Simulation summary

[HSE06 + spin-orbit coupling] RbBe2(BO3)F2 [No. 155], n-type carriers: Seebeck coefficient (1e+18 cm⁻³ doping, 300 K) = -416 μV/K, Seebeck coefficient (1e+19 cm⁻³ doping, 300 K) = -224 μV/K, Seebeck coefficient (1e+20 cm⁻³ doping, 300 K) = -74 μV/K
[r²SCAN+rVV10] Zr2GeSiTe2 [No. 115]: E_f = -0.9 eV atom⁻¹